Computed values

r2SCAN shifted to the HSE06 gap gives Na1 O3 Pu1 in Pnma a n_a(589 nm) of 2.72, a refractive index along the b axis at 589 nm of 2.72 and a n (E ∥ c, λ = 589 nm) of 2.62.

r2SCAN shifted to the HSE06 gap predicts that Li2CdRuF8 in Cmmm has a n_a(589 nm) of 1.55, a refractive index along the b axis at 589 nm of 1.65 and a n (E ∥ c, λ = 589 nm) of 1.60.

r2SCAN+U shifted to the HSE06 gap predicts that Co2 O6 Sc1 Sn1 in R3 has a refractive index at 589 nm (E ⊥ c) of 2.23 and a n (E ∥ c, λ = 589 nm) of 2.19.

r2SCAN shifted to the HSE06 gap gives Ga11 N1 O15 in P1 an index of refraction at 37° to the a-axis for a wavelength of 589 nm of 1.93, a refractive index at 49° from [001] at a wavelength of 589 nm of 1.95 and a refractive index at 589 nm for light polarized at 33° to b of 1.96.